Simulation summary

1. Mg$_2$InSn [P4/mmm, no. 123]: r²SCAN energy above hull 82 meV/atom, cohesive energy 2.38 eV/atom, states at Fermi level 0.37 per eV per atom, unenhanced Sommerfeld coefficient 3.44 mJ/(mol K²), density 5.08 g/cm³, formation energy with spin-orbit coupling -0.114 eV/atom
2. Y$_4$CuBi [P2$_1$/m, no. 11]: r²SCAN energy above hull 63 meV/atom, cohesive energy 4.18 eV/atom, states at Fermi level 0.62 per eV per atom, unenhanced Sommerfeld coefficient 8.70 mJ/(mol K²), density 6.12 g/cm³, formation energy with spin-orbit coupling -0.394 eV/atom
3. SnBi3 [R-3m]: r²SCAN+rVV10 energy above hull 62 meV/atom, cohesive energy 2.71 eV/atom, states at Fermi level 0.37 per eV per atom, unenhanced Sommerfeld coefficient 3.48 mJ/(mol K²), density 9.26 g/cm³, formation energy with spin-orbit coupling 0.072 eV/atom
4. SrRh2Si2 [I4/mmm]: r²SCAN energy above hull 0.0 meV/atom, cohesive energy 5.39 eV/atom, states at Fermi level 0.26 per eV per atom, unenhanced Sommerfeld coefficient 3.10 mJ/(mol K²), density 6.46 g/cm³
5. Sr$_2$Ti$_2$O$_5$ [Pbam, no. 55]: r²SCAN+U energy above hull 71 meV/atom, states at Fermi level 0.011 per eV per atom, unenhanced Sommerfeld coefficient 0.18 mJ/(mol K²), density 4.89 g/cm³
6. Nb$_5$AlSn$_2$ [I4/mcm, no. 140]: r²SCAN energy above hull 0.0 meV/atom, cohesive energy 5.57 eV/atom, states at Fermi level 0.57 per eV per atom, unenhanced Sommerfeld coefficient 10.64 mJ/(mol K²), density 8.19 g/cm³, formation energy with spin-orbit coupling -0.291 eV/atom
7. Ag$_3$RuBr$_8$ [C222, no. 21]: r²SCAN+rVV10 energy above hull 12 meV/atom, cohesive energy 2.70 eV/atom, states at Fermi level 0.50 per eV per atom, unenhanced Sommerfeld coefficient 14.3 mJ/(mol K²), density 5.42 g/cm³
8. YScTe$_2$ [P$\bar{3}$m1, no. 164]: r²SCAN+rVV10 energy above hull 13 meV/atom, cohesive energy 4.85 eV/atom, states at Fermi level 0.64 per eV per atom, unenhanced Sommerfeld coefficient 6.04 mJ/(mol K²), density 5.91 g/cm³, formation energy with spin-orbit coupling -1.448 eV/atom